First-principles data

Compound, Symmetry, Case, Functional, Remark, Shortest distance from Cl to its first shell of neighbours [Å], Longest distance from Cl to its first shell of neighbours [Å]
NaHClBr, Cm, (100)-plane biaxial strain: +0.75%, r²SCAN, doubtful: two programs disagree under PBEsol, 1.428, 1.428
HfCl4, P2/c, -, rev-vdW-DF2, -, 2.313, 2.654